Task: estimate the r²SCAN result for Hf2TiSi2 (C2/m, #12).
Answer: unit cell volume 347.2 Å³, number of formula units Z 4 and volume per atom 17.36 Å³

Task: estimate the MACE-MPA-0+D3(BJ) (machine-learned potential) result for BiSb3Te6 (Pm, #6).
Answer: unit cell volume 321.8 Å³ and number of atoms in the cell 10

Q: What does GGA-PBE give for NdCo2Ag7 (I4/mmm, #139)?
A: The unit cell volume is 403.4 Å³ and the number of formula units Z is 2.

Q: What does GGA-PBEsol give for Ag2AlBSe4 (I-4, #82)?
A: The unit cell volume is 340.6 Å³ and the number of formula units Z is 2.

Task: estimate the r²SCAN result for Ac2Ni3O9 (I23, #197).
Answer: unit cell volume (Z = 4) 699.4 Å³

Q: What does MACE-MPA-0 (machine-learned potential) give for FeCo3Ni3 (R3m, #160)?
A: The unit cell volume (hexagonal axes, 21 atoms) is 233.3 Å³.

Task: estimate the PET-MAD-S 1.6 (machine-learned potential) result for Au2GeSSe2 (Imm2, #44).
Answer: unit cell volume (12 atoms) 287.2 Å³

Q: What does GGA-PBEsol give for ErAuAg (I4mm, #107)?
A: The unit cell volume is 121.8 Å³ and the number of formula units Z is 2.

Q: What does LDA give for ZrMoH (Amm2, #38)?
A: The unit cell volume is 76.14 Å³ and the number of atoms in the cell is 6.

Q: What does r²SCAN give for K2BaAu4 (R-3m, #166)?
A: The unit cell volume (hexagonal axes) is 763.8 Å³ and the number of atoms in the cell is 21.

Task: estimate the r²SCAN result for CaTi63 (Fmm2).
Answer: unit cell volume (256 atoms) 4475 Å³ and volume per atom 17.48 Å³

Task: estimate the MACE-MPA-0 (machine-learned potential) result for CdHg3SeTe3 (Pmm2, #25).
Answer: unit cell volume 282.7 Å³, number of formula units Z 1 and volume per atom 35.33 Å³

Task: estimate the GGA-PBEsol result for bismuth oxytelluride (I4/mmm, #139).
Answer: unit cell volume (Z = 2) 198.9 Å³ and volume per atom 19.89 Å³

Q: What does r²SCAN give for Cu2InGaSe4 (I-4, #82)?
A: The unit cell volume is 402.7 Å³ and the number of formula units Z is 2.

Task: estimate the r²SCAN result for ScPdZnSi2 (I-4m2, #119).
Answer: unit cell volume 157.6 Å³ and number of formula units Z 2

Q: What does PET-MAD-S 1.6 (machine-learned potential) give for Pb2SnZnSe4 (P4/mmm, #123)?
A: The unit cell volume (8 atoms) is 214.8 Å³.

Task: estimate the r²SCAN+rVV10 result for Na2GeP2Se6 (P312, #149).
Answer: unit cell volume 279.8 Å³ and number of formula units Z 1

Task: estimate the SevenNet-l3i5 (machine-learned potential) result for alpha-gallium oxide (R-3c, #167).
Answer: unit cell volume (hexagonal axes, Z = 6) 302.0 Å³

Q: What does BEEF-vdW give for Hf3ZrCN3 (P4/mmm, #123)?
A: The unit cell volume is 96.43 Å³ and the number of formula units Z is 1.

Task: estimate the GGA-PBEsol result for WCo2Cu (I4/mmm, #139).
Answer: unit cell volume 92.46 Å³ and number of formula units Z 2

Task: estimate the r²SCAN result for Ca3Mg4Si4 (Pm).
Answer: unit cell volume 266.6 Å³ and number of formula units Z 1

Task: estimate the GGA-PBEsol result for Cd3S2Se (R3m).
Answer: unit cell volume (hexagonal axes) 464.5 Å³ and number of formula units Z 3

Task: estimate the LDA result for CaSr2As2 (P-3m1).
Answer: unit cell volume (5 atoms) 145.0 Å³ and volume per atom 29.01 Å³

Task: estimate the rVV10 result for BiIn3Te6 (P21/m).
Answer: unit cell volume (Z = 2) 685.6 Å³

Task: estimate the PET-OMAD-S (machine-learned potential) result for AuSb (Fm-3m, #225).
Answer: unit cell volume 180.7 Å³ and number of formula units Z 4

Task: estimate the r²SCAN result for KTlO (C2/m, #12).
Answer: unit cell volume (Z = 4) 281.5 Å³ and volume per atom 23.46 Å³

Task: estimate the N12 result for Ta2Cu (I4/mmm, #139).
Answer: unit cell volume (6 atoms) 94.70 Å³

Task: estimate the GGA-PBEsol result for mercury telluride (F-43m, #216).
Answer: unit cell volume 275.9 Å³ and number of formula units Z 4

Task: estimate the r²SCAN+rVV10 result for La2Co2S5 (Pm, #6).
Answer: unit cell volume 1587 Å³, number of formula units Z 8 and volume per atom 22.04 Å³

Task: estimate the MS-B86bl result for Ba2TcH7 (Cm).
Answer: unit cell volume 291.4 Å³ and number of atoms in the cell 20

Q: What does r²SCAN+D3(BJ) give for SnMo2Se8 (P-3m1, #164)?
A: The unit cell volume (Z = 1) is 310.4 Å³.

Q: What does r²SCAN give for L10 AgAu?
A: The unit cell volume is 34.72 Å³ and the number of formula units Z is 1.